Simulation summary

Crystal; Space group; Method; Result
rhombohedral GeMnO₄Zn; #148; HSE06; "volume of the unit cell (hexagonal axes) 1759 Å³; number of formula units Z 18"
rhombohedral BeHg₆Se₅Te₂; #160; PBEsol; volume of the unit cell (hexagonal axes, 42 atoms) 1200 Å³
Ag5PS4I2; Amm2; PET-MAD-S 1.6 (machine-learned potential); volume of the unit cell (Z = 2) 579.2 Å³
tetragonal SiTiZn₂; #123; r2SCAN; "volume of the unit cell 56.07 Å³; number of atoms in the cell 4; volume per atom 14.02 Å³"
rhombohedral ordered GeTe₀.₇₅Se₀.₂₅; #160; PET-OMAD-S (machine-learned potential); volume of the unit cell (hexagonal axes, 24 atoms) 611.2 Å³
orthorhombic ordered NiGe₀.₅Si₀.₅; #25; PET-OMat-S (machine-learned potential); "volume of the unit cell 49.65 Å³; number of atoms in the cell 4; volume per atom 12.41 Å³"
rhombohedral AlInNSb; #160; PET-MAD-S 1.6 (machine-learned potential); "volume of the unit cell (hexagonal axes) 258.8 Å³; number of atoms in the cell 12"
monoclinic AlGa₂InO₆; #8; PBE; "volume of the unit cell 232.0 Å³; number of atoms in the cell 20"
tetragonal CoGaSc₂; #123; MACE-MPA-0 (machine-learned potential); volume of the unit cell (4 atoms) 68.00 Å³
tetragonal Cr₂La₃N₆; #139; r2SCAN; volume of the unit cell (22 atoms) 296.6 Å³
chalcopyrite CuInSe₂; #122; r²SCAN+rVV10; "volume of the unit cell 387.2 Å³; number of atoms in the cell 16"
tetragonal CaO₃Ti; #140; PET-MAD-S 1.6 (machine-learned potential); "volume of the unit cell 223.4 Å³; number of formula units Z 4"
Sc3Pt2Ag3; P-62m; r2SCAN; "volume of the unit cell 150.8 Å³; number of formula units Z 1; volume per atom 18.85 Å³"
rhombohedral OSiTe; #148; PBE; "volume of the unit cell (hexagonal axes) 1618 Å³; number of formula units Z 18"
tetragonal Al₂GaN₂Sb; #119; LDA; volume of the unit cell (Z = 2) 186.0 Å³
orthorhombic Hf₂N₅TiWZr; #44; PET-OMat-S (machine-learned potential); volume of the unit cell (Z = 2) 221.3 Å³
trigonal MoO₉Te₃; #159; r²SCAN+rVV10; "volume of the unit cell 735.8 Å³; number of formula units Z 4"
Ni2B; I4/mcm; r2SCAN; "volume of the unit cell (12 atoms) 102.4 Å³; volume per atom 8.530 Å³"
defect chalcopyrite CdIn₂Te₄; #82; LDA; volume of the unit cell (14 atoms) 459.9 Å³
orthorhombic Li₂O₃Sn; #65; r²SCAN+D3(BJ)-ATM; "volume of the unit cell 123.0 Å³; number of atoms in the cell 12; volume per atom 10.25 Å³"
rhombohedral Ir₃Sc₄; #166; r²SCAN+SOC; volume of the unit cell (hexagonal axes, Z = 3) 390.1 Å³
tetragonal Cs₂LaO₈Ta₂; #123; SevenNet-0 (machine-learned potential); "volume of the unit cell (Z = 1) 236.9 Å³; volume per atom 18.22 Å³"
monoclinic CaMgSe₄Sr₂; #10; r²SCAN+rVV10; "volume of the unit cell 213.0 Å³; number of atoms in the cell 8"
delta-NTi; -; PBEsol; "volume of the unit cell 74.30 Å³; number of formula units Z 4"